With r2SCAN meta-GGA, we obtain for hcp Cu (P6_3/mmc, hexagonal) a conventional cell volume (2 atoms) of 23.00 Å³. Calculations on Rh3Zn4 (I4/mmm) with r2SCAN meta-GGA yield a volume of the conventional unit cell (Z = 2) of 186.9 Å³. With r2SCAN meta-GGA, we obtain for cubic Hf3TiCN3 (Pm-3m, cubic) a unit cell volume (Z = 1) of 91.20 Å³. With r2SCAN meta-GGA, we obtain for tetragonal Eu2GaO4 (I4/mmm, tetragonal) a conventional cell volume (14 atoms) of 178.2 Å³. With r2SCAN+D3(BJ), we obtain for hexagonal SrPdO3 (P6_322, hexagonal) a unit cell volume of 150.3 Å³ and a number of atoms in the cell of 10. Calculations on w-InN with GGA-PBEsol yield a volume of the conventional unit cell of 61.58 Å³ and a number of atoms in the cell of 4. Calculations on rock-salt AgBr (Fm-3m) with r2SCAN meta-GGA yield a cell volume (Z = 4) of 193.5 Å³. With GGA-PBE, we obtain for GaAlP2 (R3m) a unit cell volume (hexagonal axes, 12 atoms) of 251.3 Å³. Calculations on Ti2NP (R-3m) with PET-OMAD-S (machine-learned potential) yield a unit cell volume (hexagonal axes, Z = 3) of 143.3 Å³. With rev-vdW-DF2, we obtain for monoclinic Nb2Mo2S3Se2Te3 (Pm, monoclinic) a cell volume V of 272.0 Å³ and a number of formula units Z of 1. Calculations on cubic perovskite CsCdBr3 (Pm-3m) with GGA-PBEsol yield a volume of the unit cell of 164.5 Å³, a number of formula units Z of 1 and a volume per atom of 32.89 Å³. With r2SCAN+U, we obtain for tetragonal Ni7O8 (P4/mmm, tetragonal) a cell volume of 141.4 Å³, a number of atoms in the cell of 15 and a volume per atom of 9.430 Å³. Calculations on cubic TaMo3 (Fm-3m, cubic) with PBEsol+SOC yield a volume of the conventional unit cell of 252.8 Å³ and a number of formula units Z of 4. With GFN1-xTB (tight binding), we obtain for orthorhombic GaAl2As3 (Imm2, orthorhombic) a cell volume V of 269.2 Å³ and a number of formula units Z of 2. Calculations on trigonal Y2PTe2S (P-3m1, trigonal) with MACE-MPA-0 (machine-learned potential) yield a cell volume V (6 atoms) of 148.3 Å³. Calculations on rhombohedral Ti3N2 (R-3c, rhombohedral) with r2SCAN meta-GGA yield a unit cell volume (hexagonal axes) of 333.6 Å³ and a number of atoms in the cell of 30. With PET-OMat-S (machine-learned potential), we obtain for B2 HfPt a conventional cell volume of 36.83 Å³, a number of atoms in the cell of 2 and a volume per atom of 18.41 Å³. With GGA-PBEsol, we obtain for monoclinic Ti2Al3 (C2/m, monoclinic) a unit cell volume of 1251 Å³ and a number of formula units Z of 16. Calculations on Lu2FeO4 (I4/mmm) with r2SCAN meta-GGA (remark: doubtful) yield a volume of the conventional unit cell of 164.1 Å³, a number of atoms in the cell of 14 and a volume per atom of 11.72 Å³. With r2SCAN meta-GGA, we obtain for tetragonal Cu2MnGeS4 (I-42m, tetragonal) a unit cell volume (16 atoms) of 303.8 Å³ and a volume per atom of 18.99 Å³. With r2SCAN meta-GGA, we obtain for Cs2K2BeSb2 (R-3m) a cell volume (hexagonal axes, Z = 3) of 973.3 Å³. With GGA-PBEsol, we obtain for wurtzite CdS (P6_3mc, hexagonal) a unit cell volume (4 atoms) of 98.89 Å³. Calculations on rhombohedral Cd2HgZn2S5 (R3m, rhombohedral) with r2SCAN+D3(BJ)+SOC yield a volume of the conventional unit cell (hexagonal axes) of 680.0 Å³ and a number of formula units Z of 3. Calculations on orthorhombic Ac2ZrSeS4 (Pmc2_1, orthorhombic) with r2SCAN+rVV10 yield a conventional cell volume of 394.6 Å³ and a number of formula units Z of 2.